PBEsol predicts that BaFe2N2 (Ibam) has a maximum local magnetic moment of 0.58 μB, a saturation magnetization of 0.00 T, a Fermi-level spin polarization magnitude of 0.0 % and a min(E_non-FM) − E_FM of -13 meV per magnetic atom. PBE predicts that NaReO4 (I41/a) has a modulus of rigidity of 9 GPa and an E of 24 GPa. HSE06 gives Na3SbSe4 (P-43m) a calculated E_gap of 1.9 eV. r2SCAN+rVV10 gives Li2Nb2Rh3 (I4/mmm) a ΔE_f of -0.3 eV/atom. r2SCAN gives La3ZrSb5 (P63/mcm) a modulus of rigidity of 34 GPa and an E of 87 GPa. PBE gives oxygen replacing nitrogen in rock-salt InN (Fm-3m) (6.25% O-doped) a lattice constant a of 4.727 Å, an average bond length at the dopant site (6 nearest neighbors) of 2.408 Å and a change in average atomic volume of 1.209 %. PBE predicts that SiGe (P-3m1) has a lowest zone-centre optic mode frequency (negative when imaginary) of 74.81 cm^-1. HSE06+D3 gives SrInIO6 (P312) a ΔE_f of -1.5 eV/atom. PBEsol predicts that the (100) TiNiSi2 surface (Pmn21) (9.5-Å-thick slab) has an E_surf of 1.6 J/m². r2SCAN gives Sc2CuSi2 (C2/m) a maximum local magnetic moment of 0.14 μB, a saturation magnetization of 0.06 T, a Fermi-level spin polarization magnitude of 36 % and a min(E_non-FM) − E_FM of 4 meV per magnetic atom. r2SCAN gives CrB-type YSi (Cmcm) a volume per atom of 22 Å³ per atom. r2SCAN gives Ba6AgInN2 (P-6m2) a Fermi velocity (RMS average) of 2.81 10⁵ m/s. HSE06 gives RhSeF (C2/m) a calculated direct band gap of 2.04 eV. r2SCAN+D4 gives GaSeCl7 (R3m) a volume per atom of 31 Å³ per atom. r2SCAN predicts that alpha-Zr (P63/mmc) (biaxial ε_∥ = +2%, (0001) plane) has a calculated E_gap of 0.0 eV. Measurements on unstrained Zr (hexagonal, P63/mmc) find a band gap of 0 eV (a metal, no gap). r2SCAN+U gives MnHfO3 (R-3) a net magnetization of 0.0 μB/atom.